DFT results

With r2SCAN meta-GGA, we obtain for Ti5Al4 (space group P63/mcm) a cell volume of 291.6 Å³ and a number of formula units Z of 2.

Calculations on Nb3SeS5 (space group R3, #146) with r²SCAN+D3(BJ) yield a unit-cell volume (hexagonal axes, 27 atoms) of 533.1 Å³.

Calculations on Sm4EuNi3C (space group Cmcm, #63) with r2SCAN meta-GGA yield a conventional cell volume of 1652 Å³ and a number of atoms in the cell of 72.

With vdW-DF, we obtain for MgGaAlSe2Te2 (space group C2, #5) a volume of the conventional unit cell (Z = 2) of 442.3 Å³ and a volume per atom of 31.59 Å³.

Calculations on CrSeTe (space group P3m1, #156) with r²SCAN+rVV10 yield a cell volume (3 atoms) of 69.86 Å³.

Calculations on CuTeSe (space group Pnma, #62) with r²SCAN+rVV10 yield a cell volume V (12 atoms) of 264.1 Å³.

With PBE+U, we obtain for CoBi2O6 (space group P1, #1) a cell volume of 352.4 Å³ and a number of formula units Z of 3.

With DFT (PBE), we obtain for beryllium diphosphide (space group I4_1/amd, #141) a unit-cell volume of 189.6 Å³ and a number of formula units Z of 4.

With rVV10, we obtain for V2Sn3Se10 (space group C2/m, #12) a unit cell volume of 742.5 Å³ and a number of atoms in the cell of 30.

Calculations on anti-NiAs-type niobium nitride with DFT (PBE) yield a volume of the unit cell of 43.22 Å³ and a number of atoms in the cell of 4.

Calculations on ordered Si0.5Ge0.25Sn0.25 (space group Cm, #8) with r2SCAN meta-GGA yield a conventional cell volume (24 atoms) of 574.5 Å³.

With HSE06 hybrid DFT, we obtain for Pb4SnS4Te (space group I4mm) a unit cell volume of 576.4 Å³ and a number of atoms in the cell of 20.

With rev-vdW-DF2, we obtain for Sb4SeS (space group P-3m1) a unit cell volume of 330.9 Å³, a number of atoms in the cell of 12 and a volume per atom of 27.57 Å³.

Calculations on BC8 silicon with DFT (PBEsol) yield a volume of the conventional unit cell of 287.3 Å³ and a number of atoms in the cell of 16.

With SevenNet-0 (machine-learned potential), we obtain for Sr2ScTaO6 (space group P4/mmm, #123) a cell volume V (Z = 1) of 136.6 Å³.

With r2SCAN meta-GGA, we obtain for V5SiC2 (space group I4/mcm, #140) a volume of the conventional unit cell (32 atoms) of 339.2 Å³.

Calculations on Zr2VSi (space group Pbcm, #57) with r2SCAN meta-GGA yield a cell volume V of 1447 Å³ and a number of atoms in the cell of 80.

With r²SCAN+U, we obtain for CrW2O6 (space group Cm, #8) a cell volume (36 atoms) of 397.1 Å³.

Calculations on TlICl2 (space group P6_3/mmc, #194) with r²SCAN+rVV10 yield a unit cell volume of 334.8 Å³ and a number of formula units Z of 2.

Calculations on GeBi3O7 (space group C222_1, #20) with r2SCAN meta-GGA yield a conventional cell volume of 603.6 Å³, a number of formula units Z of 4 and a volume per atom of 13.72 Å³.

With r²SCAN+rVV10, we obtain for ZnGa2Cl6 (space group C2/c) a cell volume V of 937.8 Å³ and a number of formula units Z of 4.

Calculations on Ag3P11 (space group Cm, #8) with AM05 yield a cell volume V of 567.1 Å³ and a number of formula units Z of 2.

Calculations on CaIn2Sn2 (space group Cmcm, #63) with r2SCAN meta-GGA yield a conventional cell volume (Z = 4) of 530.0 Å³ and a volume per atom of 26.50 Å³.

With r²SCAN+rVV10, we obtain for cesium titanium bromide (space group Fm-3m, #225) a cell volume (Z = 4) of 1197 Å³.